Computed values

Formula	Symmetry	System	Theory	Remark	Result
Sr4Pd3Bi8	No. 115	-	r²SCAN+rVV10	-	mean net atomic charge of Sr from Bader analysis 1.37 e; mean net atomic charge of Pd from Bader analysis -0.67 e; mean net atomic charge of Bi from Bader analysis -0.43 e
MgGa14Sn	No. 38	-	r²SCAN	-	EFG Vzz (Mg) 0.54 ×10²¹ V/m²; asymmetry parameter of the electric field gradient at Mg 0.27; Mg NQCC (absolute value) 2.59 MHz; Mg NQR frequency ν_NQR (highest line) 0.767 MHz; EFG Vzz (Sn) -2.78 ×10²¹ V/m²; asymmetry parameter of the electric field gradient at Sn 0.03
MgHf2Pt3	No. 74	-	r²SCAN	-	volume 17.9 Å3/atom
Cd5ZnS4Te2	No. 156	-	r²SCAN	doubtful: the gap is so narrow that the bands may be inverted	hole eff. mass (directional harmonic avg.) 0.263 m0
MAX-phase V2GaC	-	+2.4% uniaxial strain parallel to [11-20]	r²SCAN	-	lowest zone-center optical phonon frequency (negative if imaginary) 99.19 cm-1
Ni3Sn4(100) (C2/m)/Bi2Se3O10(110) (C2/c) junction	-	-	r²SCAN+rVV10	-	shortest nearest-neighbor distance across the interface 1.96 Å; interface dipole (ID) -0.362 eV
Zr2Co3Cu	P63/mmc	-	r²SCAN	-	occupation n_4d per Zr atom 3.2; normalized first moment of the occupied Zr 4d projected density of states about EF -2.47 eV; occupation n_3d per Co atom 7.7; normalized first moment of the occupied Co 3d projected density of states about EF -2.69 eV; occupation n_3d per Cu atom 9.6; normalized first moment of the occupied Cu 3d projected density of states about EF -3.59 eV
Cu3NbO4	No. 121	(110) surface	r²SCAN	-	surface energy γ 0.23 J/m^2